Computed values

At the r²SCAN level, TaNi2 (I4/mmm) shows a cell volume V (Z = 2) of 77.40 Å³ and a volume per atom of 12.90 Å³.